Computed values

r²SCAN gives Cu1 La1 O8 W2 (No. 2) an elastic constant C24 of 9.1 GPa, an elastic constant C25 of 1.2 GPa, an elastic constant C26 of 0.3 GPa, an elastic constant C34 of 4.1 GPa, an elastic constant C35 of 2.1 GPa and an elastic constant C36 of 16.3 GPa.
r²SCAN predicts that B3 Cs1 O9 Zn4 (No. 13) has an elastic constant C44 of 36.9 GPa, an elastic constant C55 of 32.4 GPa, an elastic constant C66 of 24.4 GPa, an elastic constant C15 of 22.3 GPa, an elastic constant C25 of 8.0 GPa and an elastic constant C35 of 26.6 GPa.
r²SCAN gives Co1 In1 Zr3 (No. 12) an elastic constant C46 of 3.2 GPa.
r²SCAN predicts that Mg5Pd4Zn4 (I4/m) has an elastic constant C16 of 3.3 GPa.